Simulation summary

| Compound | Space group | System | Functional | Remark | Result | experiment |
|---|---|---|---|---|---|---|
| Mg2ZnTeO6 | R3 | - | r2SCAN | - | avg. on-site spring constant k of Mg 175 N/m; avg. on-site spring constant k of Zn 135 N/m; avg. on-site spring constant k of Te 762 N/m; avg. on-site spring constant k of O 233 N/m | - |
| AgBe3AlO5 | R3m | - | HSE06 | - | calculated electronic band gap 3.54 eV | - |
| BaSr3Zr4Se12 | Pm | - | r2SCAN | - | D_calc 5.34 g/cm3; ΔE vs. competing phases 10 meV atom⁻¹; atomisation energy per atom 4.93 eV atom⁻¹ | - |
| LiBeP | P4/nmm, No. 129 | Cu(Be) center, under the most favorable growth conditions for the defect | r2SCAN with HSE06 band edges | - | defect formation energy at mid-gap -0.04 eV | - |
| ordered AlP0.2Sb0.8 | R3m, No. 160 | - | PBEsol | doubtful: the gap is so narrow that the bands may be inverted | hole conductivity effective mass (directional harmonic mean) 0.192 mₑ | - |
| L12 TiRh3 | - | +3% uniaxial strain parallel to [111] | r2SCAN | - | lowest q = 0 optical phonon frequency ν_opt (minus sign if imaginary) 143.0 cm^-1 | - |
| lutetium metaphosphate | Cc, No. 9 | - | r2SCAN | - | conduction-band density-of-states effective mass 0.54 mₑ; effective DOS Nc (T = 300 K) 9.9e+18 cm⁻³; energy difference between the first and second conduction bands 1.20 eV; hole effective mass 6.4 mₑ; valence band DOS mass 11 mₑ; NV (300 K) 8.9e+20 cm⁻³ | - |
| SrNi4B4 | P42/n | - | r2SCAN | - | bare plasma frequency ωpl 3.60 eV; r.m.s. Fermi speed 3.72 ×10⁵ m/s; ρλ 14.8 ×10⁻¹⁶ Ω m²; ωp,min 3.23 eV; maximum plasma frequency 4.24 eV; ρλ product along the best axis 11.8 ×10⁻¹⁶ Ω m² | - |
| InAl2Ga2P3As2 | Cm | - | HSE06 | - | calculated minimum vertical band gap 2.268 eV | - |
| C12H16N2O | P-1, No. 2 | - | r2SCAN+rVV10 | - | hole mass 18° off [110] 4.5 mₑ; mh at 32° to the (100) plane normal 10 mₑ; hole mass 16° off [01−1] 33 mₑ | - |
| Ba5Mo4SbO8F21 | P1, No. 1 | - | HSE06 | - | calculated minimum vertical gap between the valence and conduction bands 3.71 eV; bandgap calculated with spin–orbit coupling (SOC) 3.67 eV | - |
| Ge(SeO3)2 | P2_1/c, No. 14 | - | r2SCAN | - | rms displacement u_rms of Ge along [100] at T = 298 K 0.066 angstrom; rms displacement of Ge along the b axis at 298 K 0.083 angstrom; rms displacement of Ge along c at 298 K 0.075 angstrom; rms displacement u_rms of Se along [100] at T = 298 K 0.076 angstrom; rms displacement of Se along the b axis at 298 K 0.088 angstrom; rms displacement of Se along c at 298 K 0.081 angstrom | - |
| Li2AcNpF8 | I-4 | - | r2SCAN+U | - | net spin moment 0.33 μ_B/atom | - |
| MnSn | P6/mmm, No. 191 | - | r2SCAN | - | electronic DOS in a window of about ±0.2 eV centered on the Fermi energy 0.497 states/eV per atom; spin polarisation near the Fermi level -12.16 %; largest single-site spin moment (m_max) 2.828 Bohr magnetons | - |
| burnt lime | P6_3/mmc, No. 194 | +1.5% biaxial strain parallel to (0001) | r2SCAN+D4 | - | εs 13.4 | unstrained CaO (NaCl type, Fm-3m): static permittivity = 11.8 |
| cubic Ba2BiTaO6 | Fm-3m | holes | r2SCAN with spin–orbit coupling | - | peak thermoelectric power factor per relaxation time at 300 K 9.7 ×10¹⁰ W/(m K² s); peak thermoelectric power factor per relaxation time at 600 K 28 ×10¹⁰ W/(m K² s); peak thermoelectric power factor per relaxation time at 900 K 55 ×10¹⁰ W/(m K² s) | - |
| K3AlAs2 | P-1, No. 2 | Al(As) center, 2i site, fractional coordinates 0.3, 0.66, 0.81, growth regime where this defect forms most readily | r2SCAN+rVV10 with HSE06 band edges | - | ΔEf(q = +1) with the Fermi energy at the VBM 1.28 eV; ΔEf(q = 0) with the Fermi energy at the VBM 1.41 eV; ΔEf(q = -1) with the Fermi energy at the VBM 2.15 eV; ΔEf(q = -2) with the Fermi energy at the VBM 3.79 eV | - |
| molybdenum dinitride(11-20) surface | P-6m2, No. 187 | 8.7 Å thick | r2SCAN+SOC | - | E_surf 3.26 J/m² | - |
| C12H14N2O4Zn | P-1, No. 2 | - | r2SCAN+rVV10 | - | energy above the ground-state hull 227 meV atom⁻¹; atomisation energy per atom 4.76 eV atom⁻¹; D_calc 1.70 g/cm3 | - |
| selenium disulphide | P1, No. 1 | - | r2SCAN+rVV10 | - | nearest-neighbour spacing d(S–S) 1.96 angstrom; shortest Se–S distance 2.18 angstrom | - |
| Ca3N | P6_3/mcm, No. 193 | - | r2SCAN+rVV10 | - | calcium 3d density of states at the Fermi energy per eV per calcium atom 0.35; nitrogen 2p density of states at the Fermi energy per eV per nitrogen atom 0.093 | - |
| Rb3Li2VF8 | P-3m1, No. 164 | - | r2SCAN+U | - | shortest Li–F distance 1.72 angstrom; shortest V–F distance 1.94 angstrom; shortest Rb–F distance 2.59 angstrom | - |
| α-diarsenic tritelluride | - | - | rVV10 | - | shear modulus of a randomly oriented polycrystal 17.2 GPa; Young's modulus (isotropic average) 42.9 GPa; Poisson's ratio (polycrystalline average) 0.246; C11 44.3 GPa; C12 10.8 GPa; C13 12.1 GPa | - |
| (H3O)2LiTiF6 | C2/m | - | r2SCAN+U+rVV10 | - | hole effective mass along the c axis 36 mₑ | - |
| ordered In1.75Ga0.25O3(110) surface | C2/c, No. 15 | terminated by In over 3 O, from the bulk band edges | r2SCAN | - | surface ionization energy 6.74 eV | - |
| Ba2NdSbO6 | R-3 | - | r2SCAN shifted to the HSE06 gap | - | static index of refraction (electronic only) 1.94; electronic dielectric constant 3.77; refractive index at 589 nm 1.97; Δn (long-wavelength limit) 0.014; birefringence (λ = 589 nm) 0.014; reciprocal dispersive power 43 | - |
| ordered ZrNiCuGa0.5Al0.5 | P-4m2, No. 115 | - | r2SCAN | - | unscreened free-carrier plasma energy ħω_p 3.41 eV; lowest bulk plasmon energy 15.40 eV; solar absorptivity of the opaque material 48 %; visible light transmission (VLT) through a 10 nm film 33 %; spectral width of the indefinite-permittivity range 0.00 eV; interband ε2 averaged over 800–2500 nm 32 | - |
| Cd2SnSiAs4 | I-4 | Sn vacancy, in the growth that favours it most | r2SCAN+rVV10 with HSE06 band edges | further charges may be stable | ΔEf(q = -4) with the Fermi energy at the VBM 6.13 eV | - |
| La4AsTe2S | P2/m, No. 10 | - | r2SCAN+rVV10 | - | elastic stiffness C44 55.9 GPa; elastic stiffness C55 55.7 GPa; elastic stiffness C66 39.5 GPa; elastic stiffness C15 -24.7 GPa; elastic stiffness C25 24.6 GPa; elastic stiffness C35 -0.1 GPa | - |
| Y8NiSe4S3 | R-3m, No. 166 | - | r2SCAN | - | small-sphere absorption in water over the 400–700 nm range 26 μm²/μm³; small-sphere absorption in water over the 700–1350 nm range 13 μm²/μm³ | - |
| LuTaN2O | Pmc2_1, No. 26 | - | HSE06 | - | calculated electronic band gap 2.53 eV | - |
| Ho4O4(BO3)Cl | P2_1/c, No. 14 | - | r2SCAN shifted to the HSE06 gap | - | static index of refraction (electronic only) 1.87; electronic dielectric constant 3.49; refractive index at 589 nm 1.89; Δn (long-wavelength limit) 0.046; birefringence (λ = 589 nm) 0.049; reciprocal dispersive power 53 | - |